Calculated properties

Crystal, Space group, System, Theory, Remark, Result
Ba2Pd3Zn, "Pmm2, #25", -, DFT (r2SCAN), -, mean Bader atomic volume of barium 27.1 Å^3; mean Bader atomic volume of palladium 27.3 Å^3; mean Bader atomic volume of zinc 21.3 Å^3
C10F8, "P21/c, #14", under uniaxial strain of +2.4% in the [010] direction, rVV10, -, first-shell C bond distance (max.) 1.446 angstrom; average strain perpendicular to the loading direction -1.058 %
MgO, "Fm-3m, #225", complex formed by an aluminum-for-magnesium substitution and a boron-for-magnesium substitution, hybrid DFT (HSE06), Al_Mg–B_Mg can rearrange into a lower defect, metastable E(1+/0) - E_VBM 5.76 eV; metastable E_CBM - E(1+/0) 0.78 eV
Ti8FeRuPd2, I4/mmm, -, MACE-MPA-0 (machine-learned potential), -, shear sound speed (polycrystalline) 3.025 km/s; θD^el 405.2 K
Hg5Mg2S7, "R-3m, #166", -, DFT (r2SCAN), doubtful, average DOS within approximately ±0.4 eV of the Fermi level 0.309 states/eV per atom
Sc6AsSe3, "P21/m, #11", -, DFT (r2SCAN), -, mean Bader atomic volume of scandium 15.6 Å^3; mean Bader atomic volume of arsenic 31.1 Å^3; mean Bader atomic volume of selenium 30.2 Å^3
Mo2OCl8, C2/m, -, r2SCAN+U+rVV10, -, depth of the other spin channel's band edge below the valence band maximum 0.96 eV; opposite-spin CBM relative to the overall CBM 0.88 eV
BeGe4O9, "Pm, #6", -, hybrid DFT (HSE06), -, calculated Eg (direct) 4.18 eV; calculated band gap in the presence of spin-orbit coupling 4.18 eV; density 5.73 g/cc; formation energy with respect to competing phases 26 meV per atom